DFT results

AgMgP2O7 [C2] was studied in r²SCAN, where its Vzz at the P nucleus equals 5.73 ×10²¹ V/m² and its asymmetry parameter of the electric field gradient at P equals 0.39.
Within r2SCAN+rVV10, Pt (111)/YF3 (111) (remark: this method failed a lab check: a work of adhesion's change between two substrates) is found to have an interface separation energy of 0.560 J m⁻², a work of adhesion (capped at twice the metal surface energy) of 0.559 J m⁻² and a Young contact angle θY of 137 deg.
orthorhombic GaVO3 [Cmcm, orthorhombic] was studied in BEEF-vdW (remark: not the ground state), where its largest local spin magnetic moment μ_spin equals 1.883 Bohr magnetons.
hexagonal VAlGd3S7 [P6_3, hexagonal] (at a temperature of 300 K) was studied in r²SCAN, where its lattice thermal conductivity κL in the a direction equals 1.5 W/mK, its b-axis lattice thermal conductivity equals 1.5 W/mK and its lattice thermal conductivity κl in the c direction equals 2.8 W/mK.